Calculated properties

Calculations on cubic MnAl4 (space group No. 229) with DFT (LDA) yield a magnetic moment per formula unit of 0.00 μB.